Simulation summary

Q: What does r2SCAN+U give for AlCoCuO4 (P4122) (temp. 600 K)?
A: The lattice thermal conductivity (κ_l) along [100] is 12 W m-1 K-1, the b-axis lattice thermal conductivity is 12 W m-1 K-1 and the c-axis lattice thermal conductivity is 13 W m-1 K-1.

Q: What does r2SCAN give for O7Si2SrZr (C2) (temp. 600 K)?
A: The lattice thermal conductivity (κ_l) along [100] is 2.2 W m-1 K-1, the b-axis lattice thermal conductivity is 1.5 W m-1 K-1 and the c-axis lattice thermal conductivity is 2.1 W m-1 K-1.

Task: estimate the r2SCAN+rVV10 result for K4ZnP2 (R-3m) (at 300 K).
Answer: lattice thermal conductivity (κ_l) along [100] 1.7 W m-1 K-1, b-axis lattice thermal conductivity 1.7 W m-1 K-1 and c-axis lattice thermal conductivity 1.4 W m-1 K-1

Task: estimate the r2SCAN result for Cr3RbS3 (P63/m) (temp. 300 K).
Answer: κ_lat 3.1 W m-1 K-1, lattice thermal conductivity κ_pure of isotopically pure material 3.2 W m-1 K-1, phonon thermal conductivity for a grain size of 100 nm 2.6 W m-1 K-1, lattice thermal diffusivity α_L 1.8 mm²/s, isochoric volumetric heat capacity 1.72 MJ/(m³ K) and heat-capacity-weighted relative anharmonic linewidth (% of phonon frequency) 1.3

Q: What does r2SCAN+U give for MgNiO8P2Sr (P-1) (temp. 300 K)?
A: The κ_lat is 2.7 W m-1 K-1, the lattice thermal conductivity κ_pure of isotopically pure material is 2.7 W m-1 K-1, the phonon thermal conductivity for a grain size of 100 nm is 2.1 W m-1 K-1, the lattice thermal diffusivity α_L is 1.1 mm²/s, the isochoric volumetric heat capacity is 2.39 MJ/(m³ K) and the heat-capacity-weighted relative anharmonic linewidth (% of phonon frequency) is 2.8.

Task: estimate the r2SCAN result for Mg6MnSe8 (Fm-3m) (temp. 300 K).
Answer: κ_lat 3.7 W m-1 K-1, lattice thermal conductivity κ_pure of isotopically pure material 3.8 W m-1 K-1, phonon thermal conductivity for a grain size of 100 nm 2.7 W m-1 K-1, lattice thermal diffusivity α_L 2.0 mm²/s, isochoric volumetric heat capacity 1.83 MJ/(m³ K) and heat-capacity-weighted relative anharmonic linewidth (% of phonon frequency) 2.1

Q: What does r2SCAN+U give for HfMnO6Sr2 (C2/m) (temp. 300 K)?
A: The κ_lat is 4.6 W m-1 K-1, the lattice thermal conductivity κ_pure of isotopically pure material is 4.6 W m-1 K-1, the phonon thermal conductivity for a grain size of 100 nm is 4.0 W m-1 K-1, the lattice thermal diffusivity α_L is 1.7 mm²/s, the isochoric volumetric heat capacity is 2.69 MJ/(m³ K) and the heat-capacity-weighted relative anharmonic linewidth (% of phonon frequency) is 2.4.

Task: estimate the r2SCAN+U result for CoGaO6Te (P42nm) (temp. 300 K).
Answer: κ_lat 30 W m-1 K-1, lattice thermal conductivity κ_pure of isotopically pure material 31 W m-1 K-1, phonon thermal conductivity for a grain size of 100 nm 15 W m-1 K-1, lattice thermal diffusivity α_L 10 mm²/s, isochoric volumetric heat capacity 2.89 MJ/(m³ K) and heat-capacity-weighted relative anharmonic linewidth (% of phonon frequency) 0.69

Task: estimate the r2SCAN result for ClO3SeSm (Pnma) (temp. 300 K).
Answer: κ_lat 1.7 W m-1 K-1, lattice thermal conductivity κ_pure of isotopically pure material 1.7 W m-1 K-1, phonon thermal conductivity for a grain size of 100 nm 1.4 W m-1 K-1, lattice thermal diffusivity α_L 0.98 mm²/s, isochoric volumetric heat capacity 1.72 MJ/(m³ K) and heat-capacity-weighted relative anharmonic linewidth (% of phonon frequency) 3.8

Q: What does r2SCAN give for layered double perovskite CuLa2O6Sn (temp. 600 K)?
A: The lattice thermal conductivity (κ_l) along [100] is 1.9 W m-1 K-1, the b-axis lattice thermal conductivity is 2.1 W m-1 K-1 and the c-axis lattice thermal conductivity is 1.3 W m-1 K-1.

Q: What does r2SCAN+U give for MgNiO2 (I41/amd) (at 300 K)?
A: The lattice thermal conductivity (κ_l) along [100] is 39 W m-1 K-1, the b-axis lattice thermal conductivity is 39 W m-1 K-1 and the c-axis lattice thermal conductivity is 36 W m-1 K-1.

Q: What does r2SCAN+rVV10 give for demicheleite-(Cl) (BiSCl) (Pnma) (at 300 K)?
A: The lattice thermal conductivity (κ_l) along [100] is 0.67 W m-1 K-1, the b-axis lattice thermal conductivity is 2.7 W m-1 K-1 and the c-axis lattice thermal conductivity is 0.81 W m-1 K-1.